Simulation summary

Q: What does DFT (r2SCAN) give for HfAl2Ga [F222]?
A: The unit-cell volume (Z = 4) is 268.3 Å³.

Task: estimate the DFT (r2SCAN) result for orthorhombic AgInSnSe2S2 [Imma].
Answer: unit-cell volume (Z = 4) 679.6 Å³ and volume per atom 24.27 Å³

Task: estimate the PET-MAD-S 1.6 (machine-learned potential) result for monoclinic In5PAs3Sb [Cm].
Answer: unit cell volume 580.4 Å³, number of formula units Z 2 and volume per atom 29.02 Å³

Task: estimate the DFT (r2SCAN) result for cubic Mn2Pd3S6 [Im-3m].
Answer: cell volume V 930.2 Å³ and number of atoms in the cell 44

Task: estimate the DFT (r2SCAN) result for vacancy-ordered double perovskite Cs2HfBr6.
Answer: cell volume V 1322 Å³, number of atoms in the cell 36 and volume per atom 36.72 Å³

Task: estimate the r2SCAN+SOC result for Zr2Ti3WC6 [P4/mmm].
Answer: volume of the unit cell 134.2 Å³, number of atoms in the cell 12 and volume per atom 11.18 Å³

Task: estimate the DFT (r2SCAN) result for TiPdCuIn [F-43m].
Answer: cell volume (Z = 4) 251.2 Å³

Q: What does optB86b-vdW give for Bi4SnTe7 [P-3m1]?
A: The unit cell volume is 410.6 Å³, the number of formula units Z is 1 and the volume per atom is 34.22 Å³.